Calculated properties

crystal & symmetry & case & theory & remark & result \\
\hline
Rb$_2$NpBr$_4$Cl$_2$ & C2/m, #12 & - & r²SCAN+U & - & E$_{form}$ -2.0 eV per atom \\
SrMnPu$_2$N$_4$ & Cmcm, #63 & - & r2SCAN & - & energy above the convex hull 46 meV/atom; energy of cohesion 5.06 eV per atom; D$_{calc}$ 9.40 g/cm³; E$_{form}$ (SOC) -1.262 eV per atom \\
D03 FeCo$_3$ & - & - & r²SCAN+DMFT at 600 K with a fixed double counting & - & light transmittance τ$_v$ (metal film, thickness 10 nm, DMFT) 20 %; paramagnetic gap from the DMFT optics calculation 0.0 eV; DMFT optical spectral weight below 0.5 eV relative to band theory 65 %; α(5000 nm) from DMFT 42.8 per μm; reflectivity at 5000 nm (DMFT) 90 %; solar-weighted absorptance of a smooth, flat surface from dynamical mean-field theory 27.7 % \\
V$_2$Fe & P$\bar{3}$m1, #164 & P = 2.5 GPa & r²SCAN-L & - & cell volume per atom 12 Å3/atom \\
Sc6Rh5Al & Immm & - & r2SCAN & - & spectral reflectance R(λ) at 450 nm 32 %; spectral reflectance R(λ) at 550 nm 38 %; spectral reflectance R(λ) at 633 nm 51 %; spectral reflectance R(λ) at 650 nm 54 % \\
Cs2PSe5 & P-1 & - & r²SCAN and r²SCAN+rVV10 & - & ion-clamped dielectric constant 4.60; ε$_{ion}$ 2.60; refractive index 2.14; optical anisotropy Δn 0.191; normal-incidence reflectivity from ε$_∞$ 0.132; electronic polarizability α$_e$ 36.0 Å³ per formula unit \\
MgB & R$\bar{3}$m, #166 & - & r²SCAN+rVV10 & In frozen waves, with the same functional and other k-points, the mode nearest to the one at 530 cm⁻¹ lies at 558, so that frequency is doubtful & Δa/a$_0$ in percent at a ΔV/V$_0$ of 1% 0.27; % change in c per 1% change in cell volume 0.46 \\
SrTa$_2$V$_2$O$_{11}$ & Cm, #8 & - & r2SCAN & - & pressure dependence ∂ν$_i$/∂P of the highest-frequency vibration 5.2 cm-1/GPa; γ$_i$ of the highest-frequency mode 0.40; bulk modulus 81 GPa \\